Task: estimate the r2SCAN+SOC result for holes in Na2SnGe2O6(OH)2 in P-1 (remark: The holes are so heavy that they may hop rather than move in bands, which the calculation assumes).
Answer: Seebeck coefficient at 600 K (doping 1e+18 per cm³) 777 μV/K, Seebeck coefficient at 600 K (doping 1e+19 per cm³) 579 μV/K, Seebeck coefficient at 600 K (doping 1e+20 per cm³) 380 μV/K and Seebeck coefficient at 600 K (doping 1e+21 per cm³) 176 μV/K

Q: What does r2SCAN+U give for Ca2TaWO6 in R3?
A: The mean on site force constant (Ca) is 110 N/m, the mean on site force constant (Ta) is 508 N/m, the mean on site force constant (W) is 403 N/m and the mean on site force constant (O) is 204 N/m.

Task: estimate the r2SCAN+rVV10 result for Rb2AgU2S6 in C2/m.
Answer: electrons per atom (filled shells, Rb 4p) 6.0, band centre from the valence band top (filled shells, Rb 4p) -11.45 eV, electrons per atom (filled shells, Ag 4d) 9.9, band centre from the valence band top (filled shells, Ag 4d) -3.57 eV, electrons per atom (filled shells, U 6d) 2.5 and electrons per atom (filled shells, U 5f) 2.8

Q: What does r2SCAN meta-GGA give for SrCa4O5 in C2/m?
A: The bulk over shear modulus is 1.47, the longitudinal sound speed is 7.47 km/s, the transverse sound speed is 4.47 km/s, the mean sound speed is 4.94 km/s, the Debye temperature is 604 K and the minimum lattice thermal conductivity is 1.5 W/(m K).

Q: What does r2SCAN meta-GGA give for Li2PtIn in F-43m?
A: The shear modulus is 25 GPa and the Young's modulus is 67 GPa.

Task: estimate the PBEsol on HSE06 bands+SOC result for zinc-blende BeSe in F-43m (+2.25% shear strain between [001] and [110]).
Answer: electron mobility at 300 K (mean over directions) 473.6 cm²/(V s) and hole mobility at 300 K (mean over directions) 323.2 cm²/(V s)

Q: What does r2SCAN meta-GGA give for Sr6Cr2RuO12 in C2/m?
A: The magnetisation is 0.084 T and the spin polarisation at Fermi level is 100 %.

Task: estimate the r2SCAN+rVV10 shifted to the HSE06 gap result for Fr2TeS2 in Cmc2_1.
Answer: calculated onset above band gap 0.05 eV, onset of direct absorption at 10 per μm 2.66 eV, direct absorption at 589 nm 0.00 per μm and efficiency of an ideal solar cell 0.5 μm thick by direct absorption 18.3 %

Q: What does r2SCAN with HSE06's shift give for amorphous Ge17As13Se43Te27 (remark: a learned potential made the glass)?
A: The refractive index at 1550 nm is 3.040.

Task: estimate the r2SCAN+rVV10 result for the HgSCl(0001) surface in P-3m1 (remark: about 1.8 eV less on a face of like energy; the crystal distorts in a learned potential).
Answer: surface semilocal ionisation energy 7.80 eV and surface semilocal electron affinity 7.00 eV

Task: estimate the r2SCAN meta-GGA result for SrNiPdZn in R3m.
Answer: states at the Fermi level 0.38 per eV per atom

Task: estimate the RPA+ on r2SCAN's orbitals result for oxygen vacancy hopping in rhombohedral YOF (doubly positive) (remark: not checked against measurements).
Answer: migration barrier (one hop, over the shortest distance, 2.78 Å) 0.88 eV

Q: What does r2SCAN meta-GGA give for CaPd2Pt in R-3m?
A: The mean Bader basin volume (Ca) is 13.3 Å³, the mean Bader basin volume (Pd) is 19.2 Å³ and the mean Bader basin volume (Pt) is 21.5 Å³.

Task: estimate the r2SCAN meta-GGA result for Sc2Ni3Cu4 in Fmmm (remark: elastically unstable).
Answer: elastic constant (C11) 253 GPa, elastic constant (C12) 105 GPa, elastic constant (C13) 69.9 GPa, elastic constant (C22) 244 GPa, elastic constant (C23) 95.9 GPa and elastic constant (C33) 265 GPa

Q: What does r2SCAN+U give for ZnNi2O4 in I4_1/a (T/K = 600)?
A: The frequency below which heat is carried in 100 nm grains (50%) is 96 cm-1 and the frequency below which heat is carried in 100 nm grains (90%) is 267 cm-1.

Task: estimate the r2SCAN+SOC result for holes in SrTa2O3(PO4)2 in R-3m.
Answer: Seebeck coefficient at 900 K (doping 1e+18 per cm³) 823 μV/K, Seebeck coefficient at 900 K (doping 1e+19 per cm³) 625 μV/K, Seebeck coefficient at 900 K (doping 1e+20 per cm³) 426 μV/K and Seebeck coefficient at 900 K (doping 1e+21 per cm³) 228 μV/K